Calculated properties

1. Mg1 Pt1 Zn2 in No. 139: PBEsol with spin–orbit coupling plasma energy (a) 6.9 eV, plasma energy (c) 5.2 eV
2. La3 Sn1 Te2 in No. 71: DFT-r2SCAN plasma energy 3.2 eV, root mean square Fermi speed 0.60 ×10⁶ m/s, states of both spins at Fermi level 0.37 per eV per atom, electron phonon coupling lambda 0.20, transport electron phonon coupling 0.24, phonon energy below which half of the transport coupling lies 14 meV
3. DyMg3 in Fm-3m: DFT-r2SCAN plasma energy 4.8 eV, root mean square Fermi speed 0.69 ×10⁶ m/s, coupling weighted logarithmic mean phonon energy 13 meV, coupling weighted root mean square phonon energy 18 meV, lambda times mean square phonon energy 87 meV², phonon energy below which half of lambda lies 8.9 meV
4. Ca2AgSi3 in Fmmm: DFT-r2SCAN plasma energy (a) 2.4 eV, plasma energy (b) 1.6 eV, plasma energy (c) 1.8 eV
5. Ca2 Cd1 Pt2 in No. 71: PBEsol with spin–orbit coupling plasma energy (a) 5.4 eV, plasma energy (b) 4.4 eV, plasma energy (c) 4.0 eV
6. D023 titanium trialuminide: DFT-r2SCAN plasma energy 4.0 eV, root mean square Fermi speed 0.54 ×10⁶ m/s, states of both spins at Fermi level 0.31 per eV per atom, electron phonon coupling lambda 0.15, transport electron phonon coupling 0.17, phonon energy below which half of the transport coupling lies 32 meV
7. Al1 C2 Hf4 Sn1 in No. 187: DFT-r2SCAN plasma energy 4.3 eV, root mean square Fermi speed 0.65 ×10⁶ m/s, states of both spins at Fermi level 0.27 per eV per atom, electron phonon coupling lambda 0.28, transport electron phonon coupling 0.29, phonon energy below which half of the transport coupling lies 18 meV
8. As1 Mn1 Pd1 in No. 189: DFT-PBEsol plasma energy (carriers by spin, majority) 3.3 eV, states at Fermi level (carriers by spin, majority) 0.23 per eV per atom, electron phonon coupling lambda (carriers by spin, majority) 0.69, transport electron phonon coupling (carriers by spin, majority) 0.75, plasma energy (carriers by spin, minority) 1.3 eV, states at Fermi level (carriers by spin, minority) 0.23 per eV per atom
9. Ge2 Rh2 Y1 in No. 139: DFT-r2SCAN plasma energy 4.1 eV, root mean square Fermi speed 0.45 ×10⁶ m/s, states of both spins at Fermi level 0.56 per eV per atom, electron phonon coupling lambda 0.42, transport electron phonon coupling 0.46, phonon energy below which half of the transport coupling lies 15 meV
10. Al1 Si1 Sr1 in No. 187: DFT-r2SCAN plasma energy (a) 4.3 eV, plasma energy (c) 3.2 eV
11. Ga1 Sn1 Sr1 in No. 194: DFT-r2SCAN plasma energy 1.9 eV, root mean square Fermi speed 0.50 ×10⁶ m/s, states of both spins at Fermi level 0.16 per eV per atom, electron phonon coupling lambda 0.25, transport electron phonon coupling 0.23, phonon energy below which half of the transport coupling lies 9.1 meV
12. Hf1 Si1 V1 in No. 129: PBEsol with spin–orbit coupling plasma energy 3.6 eV, root mean square Fermi speed 0.43 ×10⁶ m/s, coupling weighted logarithmic mean phonon energy 23 meV, coupling weighted root mean square phonon energy 30 meV, lambda times mean square phonon energy 190 meV², phonon energy below which half of lambda lies 27 meV
13. Ba1 Ga4 in No. 139: DFT-r2SCAN plasma energy (a) 5.2 eV, plasma energy (c) 3.6 eV
14. Dy1 In5 Rh1 in No. 123: DFT-r2SCAN plasma energy 4.9 eV, root mean square Fermi speed 0.82 ×10⁶ m/s, coupling weighted logarithmic mean phonon energy 11 meV, coupling weighted root mean square phonon energy 13 meV, lambda times mean square phonon energy 50 meV², phonon energy below which half of lambda lies 11 meV
15. Zr3PtCu2Al3 in P-62m: DFT-r2SCAN plasma energy 2.6 eV, root mean square Fermi speed 0.32 ×10⁶ m/s, coupling weighted logarithmic mean phonon energy 18 meV, coupling weighted root mean square phonon energy 20 meV, lambda times mean square phonon energy 110 meV², phonon energy below which half of lambda lies 18 meV
16. Au2 Y1 in No. 139: PBEsol with spin–orbit coupling plasma energy 4.7 eV, root mean square Fermi speed 0.69 ×10⁶ m/s, states of both spins at Fermi level 0.36 per eV per atom, electron phonon coupling lambda 0.22, transport electron phonon coupling 0.23, phonon energy below which half of the transport coupling lies 8.7 meV